We ran r²SCAN+rVV10 shifted to the HSE06 gap on BaCeCuSeS2 (space group Cmcm) and found that its calculated E$_{onset}$ − E$_{g}$ is 0.81 eV, its threshold energy for direct absorption of 10 per micrometer is 4.43 eV, its direct-transition absorption coefficient α(589 nm) is 0.00 per μm and its limiting efficiency of a 0.5-micrometre-thick solar cell based on the direct absorption spectrum is 4.8 %.

We ran r²SCAN with HSE06 band edges on the $\mathrm{K_{Ba}}$ defect in Ba$_{2}$BN$_{2}$F (space group Pnma) (site 4c at 0.18 0.25 0.51) (remark: further charges may be stable) and found that its acceptor level (0/−1) above E$_{v}$ is 0.75 eV and its acceptor level (0/−1) below E$_{c}$ is 2.94 eV.

We ran r²SCAN on Zr$_{2}$Ni$_{3}$ (space group Cmcm) and found that its bulk modulus K is 142 GPa.

When a Tc$_{2}$FeAl$_{3}$(103) slab (space group Pmmm) is calculated with r²SCAN, the work function Φ is 4.53 eV.

We ran PBEsol+DMFT on Zr$_{6}$AlCrO$_{2}$ (space group Amm2) and found that its largest long-lived d-shell local moment in the paramagnetic state is 0.735 μ_B, its max. instantaneous d moment is 2.252 μ_B and its quasiparticle mass enhancement factor m*/m$_{b}$ is 1.171.

When Ba$_{3}$Hf$_{2}$TiO$_{9}$ (space group P$\bar{3}$m1) is calculated with r²SCAN, the m$_{h}$ (∥ ab) is 2.1 m0 and the hole effective mass along c is 2.1 m0.

When body-centered tetragonal In is calculated with r²SCAN (remark: from a calculation that gave no moduli), the c$_{11}$ is 50.9 GPa, the c$_{12}$ is 32.7 GPa, the c$_{13}$ is 42.8 GPa, the c$_{33}$ is 41.8 GPa, the c$_{44}$ is 3.7 GPa and the c$_{66}$ is 5.9 GPa. In experiments on In (I4/mmm), the C11 is 45.35 GPa (bct, single crystal, 300 K), the C12 is 39.5 GPa (single crystal, 293 K), the C13 is 41 GPa (tetragonal, In type), the C33 is 45.15 GPa (bct, single crystal, 300 K), the C44 is 6.55 GPa (single crystal, 293 K) and the C66 is 12.2 GPa (single crystal, 293 K).

We ran r²SCAN shifted to the HSE06 gap on Rb$_{2}$Gd$_{4}$Cu$_{4}$S$_{9}$ (space group C2/m) and found that its principal refractive index at 589 nm (13° from a) is 2.64, its n$_{b}$(589 nm) is 2.70 and its index of refraction at 589 nm for light polarized 32° from the c-axis is 2.81.

We ran r²SCAN + spin-orbit coupling on p-type conduction in B2 HfOs (remark: The undoped crystal's own electrons and holes change the coefficient by 10 μV/K or more up to 10²¹ per cm³ at 300 K, up to 10²¹ at 600 K and up to 10²¹ at 900 K, and the second set's often at heavier doping and lower temperature too. Those values hang on the overlap, and on giving electrons and holes the same relaxation time. HSE06 gives these bands no gap) and found that its Seebeck coefficient S at T = 300 K and doping concentration 1e+18 cm⁻³ is 4 uV/K, its Seebeck coefficient S at T = 300 K and doping concentration 1e+19 cm⁻³ is 4 uV/K, its Seebeck coefficient S at T = 300 K and doping concentration 1e+20 cm⁻³ is 5 uV/K and its Seebeck coefficient S at T = 300 K and doping concentration 1e+21 cm⁻³ is 6 uV/K.

We ran r²SCAN on TiIr$_{4}$Zn$_{3}$ (space group I4/mmm) and found that its calculated band gap is 0.00 eV.

We ran HSE on Cs$_{4}$Nb$_{3}$Si$_{4}$O$_{17}$ (space group C2/m) and found that its maximum absolute site-projected moment within Nb spheres is 0.24 μ_B.

We ran r²SCAN on the (001) surface of Ba3Ge5 (space group Cmcm) (ending in Ge over BaGe3) and found that its work function Φ is 3.91 eV.

When Ba$_{2}$Ge$_{5}$N$_{8}$ (space group Pmn2$_{1}$) is calculated with r²SCAN, the hole effective mass along [100] is 0.54 m0, the hole effective mass along b is 25 m0 and the hole effective mass along c is 44 m0.

We ran r²SCAN+U on CaMnO$_{3}$ (space group R$\bar{3}$) (at 600 K) and found that its third- to second-order force ratio F$_{3}$/F$_{2}$ in percent at classical thermal displacements is 19, its percent 4-phonon contribution to τ⁻¹ of heat-carrying phonons is 7 and its percent of lattice heat conduction due to interband phonon tunneling is 14.

We ran r²SCAN on Ag$_{3}$Cu$_{3}$P$_{2}$S$_{8}$ (space group P1) (at 300 K) and found that its third- to second-order force ratio F$_{3}$/F$_{2}$ in percent at classical thermal displacements is 22, its percent 4-phonon contribution to τ⁻¹ of heat-carrying phonons is 23 and its percent of lattice heat conduction due to interband phonon tunneling is 29.

We ran r²SCAN + spin-orbit coupling on p-type conduction in Hg$_{3}$S$_{2}$F$_{2}$ (space group I2$_{1}$3) and found that its maximum power factor per unit relaxation time (PF/τ) at 300 K is 15 ×10¹⁰ W/(m K² s), its maximum power factor per unit relaxation time (PF/τ) at 600 K is 17 ×10¹⁰ W/(m K² s) and its maximum power factor per unit relaxation time (PF/τ) at 900 K is 17 ×10¹⁰ W/(m K² s).

We ran r²SCAN on Ca$_{2}$Ag$_{7}$Al$_{3}$ (space group P2/m) and found that its stiffness coefficient c$_{46}$ is 1.6 GPa.

We ran r²SCAN+rVV10 on 3R-TaS$_{2}$ and found that its maximum spin moment within an atomic sphere is 0.32 μ_B.

We ran r²SCAN with HSE06 band edges on interstitial H in SrC2O2N2 (space group R3c) (in the growth that favours it most) and found that its charge-state +1 formation energy (E$_{F}$ at the VB maximum) is -1.49 eV, its charge-state 0 formation energy (E$_{F}$ at the VB maximum) is 2.61 eV and its charge-state -1 formation energy (E$_{F}$ at the VB maximum) is 5.24 eV.

When Na$_{5}$HCl$_{4}$ (space group I4/mmm) is calculated with G0W0+BSE, the electron–hole binding energy of the lowest direct excitonic state is 1.478 eV, the E$_{X}$ (lowest bright state) is 5.955 eV and the refractive index n at 589 nm with electron-hole interaction is 1.657.

When CaYRh$_{4}$ (space group F$\bar{4}$3m) is calculated with r²SCAN, the 400–700 nm absorption cross section per volume of a sphere in water in the small-particle limit is 16 μm²/μm³ and the 700–1350 nm absorption cross section per volume of a sphere in water in the small-particle limit is 2.6 μm²/μm³.

When BaMg$_{3}$Rh$_{2}$ (space group Cmcm) is calculated with r²SCAN, the electronic DOS at the Fermi energy is 0.35 per eV per atom.

We ran r²SCAN+rVV10 on C$_{16}$H$_{18}$RuS$_{2}$ (space group P$\bar{1}$) and found that its heat of formation is -0.06 eV/atom.

When Ta$_{2}$O$_{5}$-TiO$_{2}$ glass (35.1 mol% Ta$_{2}$O$_{5}$, balance TiO$_{2}$) is calculated with r²SCAN+rVV10 (remark: a learned potential made the glass), the density ρ is 6.15 g/cm^3.

When 4H-ZnS (space group P6$_{3}$mc) (+2.4% biaxial strain in the (0001) plane) is calculated with PET-OMat-S (machine-learned potential), the strain-induced change in total energy is 10.35 meV per atom and the average in-plane stress (tensile positive) is 3.276 GPa.

When CuP$_{2}$ (space group P2$_{1}$/c) is calculated with HSE06 + spin-orbit coupling, the intrinsic electron or hole concentration at 900 K is 1.6e+16 per cm³.

We ran r²SCAN on Ca$_{2}$PN$_{3}$ (space group Cmc2$_{1}$) and found that its heat of formation is -1.27 eV/atom.

When P42/mnm IrO2(100) on Fdd2 Ag2O3(010) is calculated with r²SCAN+rVV10 (remark: this method failed a lab check: work of separation), the ideal work of separation is 3.13 J m⁻².

We ran revPBE on Sb2O5 (space group C2/c) and found that its calculated direct gap E$_{g}$^dir is 0.56 eV.

We ran r²SCAN on CaY$_{2}$Sc (space group P4/mmm) and found that its interband part of Im ε(ω) at a photon energy of 3 eV is 6.8 and its interband part of Im ε(ω) at a photon energy of 5 eV is 3.8.

We ran r²SCAN on Ti$_{4}$Sb$_{2}$P (space group Pbam) and found that its lightness (L*) is 74, its CIELAB a* is 0.00, its b* coordinate in CIELAB colour space is 6 and its chroma in the CIE L*a*b* colour space is 6.

When AgCu$_{7}$ (space group Cmmm) is calculated with r²SCAN+D3(BJ)-ATM, the density of states within about 0.4 eV of the Fermi energy is 0.280 states/eV per atom.